crystal & space group & case & theory & remark & result \\
\hline
trigonal HfW2Se8 & P-3m1, No. 164 & - & r²SCAN+D3(BJ) & doubtful & effective mass of electrons 0.73 m0 \\
amorphous In92Si8 oxide & - & - & r²SCAN+rVV10 & a learned potential made the glass & Cahill-Pohl minimum thermal conductivity at 300 K 0.89 W/m-K; Cahill minimum lattice thermal conductivity κ_min at high temperature 0.99 W/m-K; compressional wave velocity 4.97 km/s; transverse acoustic velocity 2.49 km/s \\
orthorhombic NbCo2 & Immm, No. 71 & - & vdW-DF-C09 & - & net magnetization 0.46 μB/atom \\
orthorhombic YNiC2 & Amm2, No. 38 & - & DFT (r2SCAN) & - & mass per unit volume 5.88 g/cm³; energy relative to competing phases -67 meV/atom; cohesive energy per atom 6.44 eV atom⁻¹; Fermi-level density of states 0.27 per eV per atom \\
HfTaSi & Ima2 & - & hybrid DFT (HSE06) & - & lowest optical phonon frequency at Γ (imaginary shown as negative) 112.5 1/cm \\
Cs2U2O7 & C2/m & - & DFT (r2SCAN) & - & mean Cs on-site force constant 35 N/m; mean U on-site force constant 681 N/m; mean O on-site force constant 170 N/m \\
trigonal TiRe2S4Se2 & P3m1, No. 156 & - & DFT-LDA & - & density of electronic states g(E) within roughly 0.2 eV on either side of the Fermi level 0.591 states/eV per atom \\
MgCrF6 & R-3 & - & r²SCAN+U & - & distance to the convex hull 0.0 meV/atom; mass per unit volume 3.29 g/cm³ \\
Fm-3m ThP(100)/R-3m CuFeO2(01-12) interface & - & - & r²SCAN+rVV10 with HSE06 band edges & this method failed a lab check: a barrier's change between two metals on one substrate & n-type SBH 0.64 eV; p-type SBH 1.07 eV \\
trigonal Al6N5P & P31m, No. 157 & neutral vacant N site (site 2 of 2), 36-atom host supercell, chemical potentials taken from the elemental phases & r²SCAN+D4 & doubtful: it includes the strain energy of another functional's geometry & defect formation enthalpy ΔHf 5.89 eV \\
hexagonal SrBi2O6 & P6_3/mcm, No. 193 & free holes & r²SCAN with spin–orbit coupling & - & S (300 K, doping 1e+18 cm⁻³) 656 μV K⁻¹; S (300 K, doping 1e+19 cm⁻³) 458 μV K⁻¹; S (300 K, doping 1e+20 cm⁻³) 265 μV K⁻¹; S (300 K, doping 1e+21 cm⁻³) 108 μV K⁻¹ \\
P2_1/c As2Se3(010)/C2/m BiSe2(100) interface & - & - & r²SCAN+rVV10 & - & work of separation per unit area 0.470 J m⁻²; minimum distance across the interface d_min 3.03 Å; interfacial dipole energy -0.257 eV \\